Simulation summary

DFT (r2SCAN) gives ferroelectric monobasic potassium phosphate (T/K = 300) a κ-weighted median phonon speed of 2.6 km/s. r2SCAN+rVV10 predicts that monoclinic chromium antimony triselenide [P21/m] (T/K = 600) has a median velocity of phonons carrying heat along the best-conducting direction of 1.6 km/s and a κ-weighted median phonon lifetime for transport along the most conductive direction of 10 ps. DFT (r2SCAN) predicts that monoclinic IrInSe3 [C2/m] (T/K = 300) has a median velocity of phonons carrying heat along the best-conducting direction of 1.7 km/s and a κ-weighted median phonon lifetime for transport along the most conductive direction of 57 ps. DFT (r2SCAN) predicts that orthorhombic CaZn2Si2O7·H2O [Aea2] (T/K = 300) has a κ-weighted median phonon speed of 3.1 km/s.